{"formula": "Ba18Y11Mo6SbO54", "sg": "P-1", "xc": "DFT (r2SCAN)", "remark": "the magnetic order is undecided", "total magnetic moment [μB per formula unit]": 0.00}
{"formula": "cubic perovskite AgNiF3", "sg": "Pm-3m", "xc": "r2SCAN+U", "total magnetic moment [μB per formula unit]": 0.00}
{"formula": "cubic double perovskite barium iron molybdenum oxide", "xc": "DFT (r2SCAN)", "total magnetic moment [μB per formula unit]": 4.0}
{"formula": "LaCoNi4", "sg": "P6/mmm", "xc": "DFT (r2SCAN)", "total magnetic moment [μB per formula unit]": 2.91}
{"formula": "Na2TlBSe4", "sg": "I-4, no. 82", "xc": "DFT (r2SCAN)", "total magnetic moment [μB per formula unit]": 0.00}
{"formula": "Sr2MgO2Cl2", "sg": "I4/mmm", "xc": "DFT (r2SCAN)", "total magnetic moment [μB per formula unit]": 0.00}
{"formula": "WCo3PtNi3", "sg": "P-4m2, no. 115", "xc": "vdW-DF-cx", "remark": "another spin order may be lower", "total magnetic moment [μB per formula unit]": 3.14}
{"formula": "LiTl2Bi", "sg": "Fm-3m, no. 225", "xc": "DFT (r2SCAN)", "total magnetic moment [μB per formula unit]": 0.00}
{"formula": "Ca2ZrVO6", "sg": "C2/m, no. 12", "xc": "r2SCAN+U", "total magnetic moment [μB per formula unit]": 0.00}
{"formula": "Li2InBi", "sg": "Fm-3m, no. 225", "xc": "r2SCAN+rVV10", "total magnetic moment [μB per formula unit]": 0.00}
{"formula": "Li3CuB3O7", "sg": "P-1, no. 2", "xc": "DFT (r2SCAN)", "total magnetic moment [μB per formula unit]": 0.00}
{"formula": "ScClF2", "sg": "Cmmm, no. 65", "xc": "HSE06+D3", "total magnetic moment [μB per formula unit]": 0.00}
{"formula": "L10 CoPt", "xc": "DFT-LDA", "total magnetic moment [μB per formula unit]": 2.05}
{"formula": "Mg2PoTe", "sg": "I-42d, no. 122", "xc": "r2SCAN+rVV10", "total magnetic moment [μB per formula unit]": 0.00}
{"formula": "Rb2PtP2", "sg": "Cmcm", "xc": "DFT (PBE)", "total magnetic moment [μB per formula unit]": 0.00}
{"formula": "SrRhGe3", "sg": "I4mm, no. 107", "xc": "DFT (r2SCAN)", "total magnetic moment [μB per formula unit]": 0.00}